DFT results

[r2SCAN] hexagonal CaLa4Si3O13 in P6_3: ρ_calc = 5.12 g/cc, ΔE vs. competing phases = -41 meV per atom, cohesive energy = 6.84 eV atom⁻¹
[r2SCAN] trigonal CsBa2LuPa2O9 in P-3m1: ρ_calc = 7.77 g/cc, ΔE vs. competing phases = 7 meV per atom, cohesive energy = 6.68 eV atom⁻¹
[r2SCAN+rVV10] monoclinic Li3LuI6 in C2: ρ_calc = 4.92 g/cc, ΔE vs. competing phases = 2 meV per atom, cohesive energy = 3.25 eV atom⁻¹
[r2SCAN+rVV10] orthorhombic CsYGeS4 in P2_12_12_1: ρ_calc = 3.69 g/cc, ΔE vs. competing phases = -30 meV per atom, cohesive energy = 4.58 eV atom⁻¹
[r2SCAN] cubic Ti3WC4 in Pm-3m: ρ_calc = 7.71 g/cc, cohesive energy = 7.34 eV atom⁻¹, total DOS at the Fermi energy = 0.30 per eV per atom
[r2SCAN] Rh2TaSbO8 in Imm2: ρ_calc = 7.86 g/cc, ΔE vs. competing phases = 0 meV per atom, cohesive energy = 5.42 eV atom⁻¹
[r2SCAN] Sb4O5Br2 in P21/c: ρ_calc = 5.18 g/cc, ΔE vs. competing phases = -9 meV per atom, cohesive energy = 3.73 eV atom⁻¹
[PBE] hexagonal LaCd2 in P6/mmm: ρ_calc = 7.41 g/cc, ΔE vs. competing phases = -48 meV per atom, cohesive energy = 2.29 eV atom⁻¹, total DOS at the Fermi energy = 0.81 per eV per atom
[r2SCAN] tetragonal PbPdF4 in P4_2/mmc: ρ_calc = 6.03 g/cc, ΔE vs. competing phases = 80 meV per atom, cohesive energy = 3.65 eV atom⁻¹ [lab value: PbPdF4 (KBrF4 type, I4/mcm): density 6.92 g/cm³ (X-ray)]
[r2SCAN] DyAgSb2 in P4/nmm: ρ_calc = 8.72 g/cc, ΔE vs. competing phases = -5 meV per atom, total DOS at the Fermi energy = 0.26 per eV per atom
[r2SCAN+rVV10] trigonal Ag2BaS2 in P-3m1: ρ_calc = 5.86 g/cc, ΔE vs. competing phases = 10 meV per atom, cohesive energy = 4.00 eV atom⁻¹
[r2SCAN] hexagonal AgCuS in P6_3/mmc: ρ_calc = 6.82 g/cc, ΔE vs. competing phases = 72 meV per atom, cohesive energy = 3.36 eV atom⁻¹, total DOS at the Fermi energy = 0.03 per eV per atom [lab value: AgCuS (stromeyerite, Cmcm): density 6.33 g/cm³ (calculated from X-ray cell)]
[r2SCAN] CsNaFe2O4 in P21: ρ_calc = 4.20 g/cc, cohesive energy = 4.55 eV atom⁻¹
[r2SCAN] orthorhombic CsSrTaO4 in P2_12_12_1: ρ_calc = 5.96 g/cc, ΔE vs. competing phases = 67 meV per atom, cohesive energy = 6.02 eV atom⁻¹
[r2SCAN] rhombohedral Pb3(BO3)2 in R-3c: ρ_calc = 7.79 g/cc, ΔE vs. competing phases = 58 meV per atom, cohesive energy = 5.30 eV atom⁻¹
[r2SCAN] EuWC2 in Pnma: ρ_calc = 10.68 g/cc, cohesive energy = 6.45 eV atom⁻¹, total DOS at the Fermi energy = 0.47 per eV per atom
[PBE] hexagonal CrNb3Se6 in P6_322: ρ_calc = 6.60 g/cc, ΔE vs. competing phases = -49 meV per atom, cohesive energy = 4.93 eV atom⁻¹, total DOS at the Fermi energy = 0.26 per eV per atom
[r2SCAN+rVV10] monoclinic CsCuF4 in C2/c: ρ_calc = 4.69 g/cc, ΔE vs. competing phases = 21 meV per atom, cohesive energy = 3.64 eV atom⁻¹
[r2SCAN] rhombohedral BaPoO3 in R-3c: ρ_calc = 7.72 g/cc, cohesive energy = 4.50 eV atom⁻¹, total DOS at the Fermi energy = 0.001 per eV per atom
[r2SCAN+rVV10] Ta3Te2Cl5 in P-1: ρ_calc = 6.78 g/cc, ΔE vs. competing phases = 89 meV per atom, cohesive energy = 4.81 eV atom⁻¹
[PBE] cubic CsMnCrF6 in F-43m: ρ_calc = 4.12 g/cc, ΔE vs. competing phases = 103 meV per atom, cohesive energy = 4.30 eV atom⁻¹ [lab value: CsMnCrF6 (cubic, Fd-3m): density 4.08 g/cm³ (pycnometry)]
[r2SCAN+rVV10] trigonal Be2(SCN)2S in P-3m1: ρ_calc = 1.89 g/cc, cohesive energy = 4.82 eV atom⁻¹
[r2SCAN+U] hexagonal InVF3 in P6_3mc: ρ_calc = 4.06 g/cc, ΔE vs. competing phases = 118 meV per atom
[r2SCAN] HfZrCu2P2 in P-3m1: ρ_calc = 8.50 g/cc, cohesive energy = 5.30 eV atom⁻¹, total DOS at the Fermi energy = 0.21 per eV per atom
[r2SCAN+rVV10] tetragonal CsMnF4 in P4/mbm: ρ_calc = 4.42 g/cc, cohesive energy = 4.35 eV atom⁻¹
[r2SCAN] monoclinic NaAsS2 in P2_1/c: ρ_calc = 2.84 g/cc, ΔE vs. competing phases = -40 meV per atom, cohesive energy = 3.18 eV atom⁻¹ [lab value: density 2.86 g/cm³ (monoclinic, directly measured density)]
[PBE] cubic AcPo in Fm-3m: ρ_calc = 8.96 g/cc, cohesive energy = 4.21 eV atom⁻¹, total DOS at the Fermi energy = 0.73 per eV per atom
[r2SCAN] KTaF6 in P63/mmc: ρ_calc = 2.95 g/cc, ΔE vs. competing phases = 14 meV per atom
[r2SCAN+rVV10] tetragonal Sn(SO4)Cl2 in P4/n: ρ_calc = 2.76 g/cc, cohesive energy = 3.99 eV atom⁻¹
[PBE] hexagonal Sc6SnB10 in P-6m2, treated as non-magnetic: ρ_calc = 4.22 g/cc, cohesive energy = 6.12 eV atom⁻¹, total DOS at the Fermi energy = 0.40 per eV per atom
[r2SCAN] orthorhombic CsHoZnTe3 in Cmcm: ρ_calc = 5.64 g/cc, ΔE vs. competing phases = -24 meV per atom [lab value: density 5.847 g/cm³ (orthorhombic, 153 K, calculated from X-ray cell)]
[PBE] NbFeSb in F-43m: ρ_calc = 8.50 g/cc, ΔE vs. competing phases = -131 meV per atom, cohesive energy = 5.21 eV atom⁻¹